Formula; Symmetry; Method; Volume [Å³ per atom]
Na2Sr3PaS6; C2/m; r²SCAN+rVV10; 25
MoWTi2Si4; Pmm2; PBEsol; 15
LaYCu2Al6; Amm2; PBEsol; 18
Mn4FeSiB2; I4/mcm; r2SCAN; 10